CsMg₄PAs₂ [P4/mmm] (at p = 1.5 GPa) was studied in vdW-DF-cx (remark: without LO-TO splitting), where its top zone-centre optical mode equals 327 cm-1.